Within r2SCAN meta-GGA, MnZn5 intermetallic (Amm2, #38) is found to have a Mn 3d PDOS per atom integrated over occupied states of 5.8, a barycentre of the filled part of the Mn 3d band referenced to the Fermi energy of -3.07 eV, a Zn 3d PDOS per atom integrated over occupied states of 10 and a barycentre of the filled part of the Zn 3d band referenced to the Fermi energy of -7.97 eV.
Within r2SCAN meta-GGA, the cesium sodium thallium fluoride CsNa2TlF6 (R3, #146) is found to have a Cs 5p PDOS per atom integrated over occupied states of 5.9, a mean energy of the filled cesium 5p states measured from the valence band edge of -4.27 eV, a Tl 6s PDOS per atom integrated over occupied states of 0.7, a mean energy of the filled thallium 6s states measured from the valence band edge of -4.10 eV, a Tl 6p PDOS per atom integrated over occupied states of 0.5 and a mean energy of the filled thallium 6p states measured from the valence band edge of -1.96 eV.
Sc3MgNi intermetallic (P21/m, #11) was studied in r2SCAN meta-GGA, where its Sc 3d PDOS per atom integrated over occupied states equals 1.9, its barycentre of the filled part of the Sc 3d band referenced to the Fermi energy equals -1.32 eV, its Ni 3d PDOS per atom integrated over occupied states equals 8.8 and its barycentre of the filled part of the Ni 3d band referenced to the Fermi energy equals -2.36 eV.
YHfNi2Al4 intermetallic (Amm2, #38) was studied in r2SCAN meta-GGA, where its Y 4d PDOS per atom integrated over occupied states equals 2.3, its barycentre of the filled part of the Y 4d band referenced to the Fermi energy equals -2.50 eV, its Hf 5d PDOS per atom integrated over occupied states equals 3.1, its barycentre of the filled part of the Hf 5d band referenced to the Fermi energy equals -2.25 eV, its Ni 3d PDOS per atom integrated over occupied states equals 8.9 and its barycentre of the filled part of the Ni 3d band referenced to the Fermi energy equals -2.37 eV.
Within r2SCAN meta-GGA, the francium thallium fluoride Fr4TlF5 (I4, #79) is found to have a Tl 6s PDOS per atom integrated over occupied states of 1.8, a mean energy of the filled thallium 6s states measured from the valence band edge of -2.47 eV, a Tl 6p PDOS per atom integrated over occupied states of 0.6, a mean energy of the filled thallium 6p states measured from the valence band edge of -2.35 eV, a F 2p PDOS per atom integrated over occupied states of 5.8 and a mean energy of the filled fluorine 2p states measured from the valence band edge of -1.51 eV.
the yttrium platinum iodide Y6PtI10 (P-1, #2) was studied in r²SCAN+rVV10, where its Y 4d PDOS per atom integrated over occupied states equals 2.0, its mean energy of the filled yttrium 4d states measured from the valence band edge equals -2.96 eV, its Pt 5d PDOS per atom integrated over occupied states equals 8.6, its mean energy of the filled platinum 5d states measured from the valence band edge equals -3.84 eV, its I 5p PDOS per atom integrated over occupied states equals 5.3 and its mean energy of the filled iodine 5p states measured from the valence band edge equals -4.14 eV.
Tl2HgNp3O12 (C2/m) was studied in r2SCAN meta-GGA, where its Np 6d PDOS per atom integrated over occupied states equals 1.7, its mean energy of the filled neptunium 6d states measured from the valence band edge equals -3.87 eV, its Np 5f PDOS per atom integrated over occupied states equals 3.6, its mean energy of the filled neptunium 5f states measured from the valence band edge equals -2.28 eV, its O 2p PDOS per atom integrated over occupied states equals 4.5 and its mean energy of the filled oxygen 2p states measured from the valence band edge equals -2.66 eV.
Y2NbFeSi2 (P-4m2) was studied in r2SCAN meta-GGA, where its Si 3p PDOS per atom integrated over occupied states equals 3.1 and its barycentre of the filled part of the Si 3p band referenced to the Fermi energy equals -2.64 eV.